DFT results

Calculations on LaCoSn2Bi (P4/mmm) with r2SCAN+rVV10 yield an energy above hull of 113 meV/atom, a cohesive energy of 4.15 eV/atom, a states at Fermi level of 0.58 per eV per atom, an unenhanced Sommerfeld coefficient of 6.85 mJ/(mol K²), a density of 8.51 g/cm³ and a formation energy with spin-orbit coupling of -0.406 eV/atom.

Calculations on Mn3Ge5 (P-4n2) with DFT (r2SCAN) yield an energy above hull of 151 meV/atom, a cohesive energy of 3.60 eV/atom, a states at Fermi level of 0.56 per eV per atom, an unenhanced Sommerfeld coefficient of 10.64 mJ/(mol K²) and a density of 7.28 g/cm³.

With DFT (r2SCAN), we obtain for AgCu2InS4 (I-42m) an energy above hull of 52 meV/atom, a cohesive energy of 3.49 eV/atom, a states at Fermi level of 0.78 per eV per atom, an unenhanced Sommerfeld coefficient of 14.72 mJ/(mol K²) and a density of 4.83 g/cm³.

Calculations on Y4NiBi (P21/m) with DFT (r2SCAN) yield an energy above hull of 51 meV/atom, a cohesive energy of 4.38 eV/atom, a states at Fermi level of 0.59 per eV per atom, an unenhanced Sommerfeld coefficient of 8.28 mJ/(mol K²), a density of 6.22 g/cm³ and a formation energy with spin-orbit coupling of -0.470 eV/atom.

Calculations on Ce2Si2IBr (P3m1) with r2SCAN+rVV10 yield an energy above hull of 1 meV/atom, a cohesive energy of 4.84 eV/atom, a states at Fermi level of 0.42 per eV per atom, an unenhanced Sommerfeld coefficient of 5.88 mJ/(mol K²), a density of 5.38 g/cm³ and a formation energy with spin-orbit coupling of -1.286 eV/atom.

With PBEsol+DMFT, we obtain for Fe2S3 (P-31c) an electronic heat capacity coefficient γ of 22.390 mJ/(mol K²).

With PBEsol+DMFT, we obtain for MgRuO4Cl (C2/m) an electronic heat capacity coefficient γ of 25.060 mJ/(mol K²).

Calculations on Ta3W4Mo2 (P-3m1) with PBEsol+DMFT yield an electronic heat capacity coefficient γ of 10.035 mJ/(mol K²).

Calculations on Ba2TbReO6 (Fm-3m) with DFT (r2SCAN) yield an energy above hull of 0.0 meV/atom, a states at Fermi level of 0.41 per eV per atom, an unenhanced Sommerfeld coefficient of 9.6 mJ/(mol K²), a density of 8.01 g/cm³, a net moment without 4f moments of 0.00 μB per formula unit and a formation energy with spin-orbit coupling of -2.909 eV/atom.

Calculations on Y3MgPt4Sb4 (P-43m) with DFT (r2SCAN) yield a mean linear thermal expansion coefficient at 300 K of 10.59 10⁻⁶/K, a mean Grüneisen parameter at 300 K of 1.933, a heat capacity at constant pressure at 300 K of 295.6 J/(mol K) and an entropy at 298.15 K of 469.8 J/(mol K).

With DFT (r2SCAN), we obtain for Zr4GeSb7 (Pm) an energy above hull of 2 meV/atom, a cohesive energy of 4.35 eV/atom, a states at Fermi level of 0.26 per eV per atom, an unenhanced Sommerfeld coefficient of 7.3 mJ/(mol K²), a density of 7.59 g/cm³ and a formation energy with spin-orbit coupling of -0.642 eV/atom.

With PBEsol+DMFT, we obtain for Ti3Co2Cu (P4/mmm) (+3% biaxial strain in the (001) plane) an electronic heat capacity coefficient γ of 20.790 mJ/(mol K²).

Calculations on Cr12P7 (P-6) with DFT (r2SCAN) yield an energy above hull of 32 meV/atom, a cohesive energy of 3.86 eV/atom, a states at Fermi level of 0.39 per eV per atom, an unenhanced Sommerfeld coefficient of 17.3 mJ/(mol K²) and a density of 5.75 g/cm³.

With DFT (r2SCAN), we obtain for NiRhPt6 (P4/mmm) an energy above hull of 9 meV/atom, a cohesive energy of 5.58 eV/atom, a states at Fermi level of 1.09 per eV per atom, an unenhanced Sommerfeld coefficient of 20.56 mJ/(mol K²), a density of 18.87 g/cm³ and a formation energy with spin-orbit coupling of -0.050 eV/atom.

Calculations on LaInO3 (P21/m) with DFT (r2SCAN) yield a vibrational entropy (50 K) of 10.0 J/(mol K), a vibrational entropy (100 K) of 34.0 J/(mol K), a vibrational entropy (200 K) of 82.5 J/(mol K), a vibrational entropy (298 K) of 120.5 J/(mol K), a vibrational entropy (600 K) of 199.5 J/(mol K) and a vibrational entropy (1000 K) of 261.0 J/(mol K).

Calculations on Fe5Ge3 (Cmcm) with DFT (r2SCAN) yield an energy above hull of 120 meV/atom, a cohesive energy of 4.31 eV/atom, a states at Fermi level of 0.53 per eV per atom, an unenhanced Sommerfeld coefficient of 10.00 mJ/(mol K²) and a density of 8.07 g/cm³.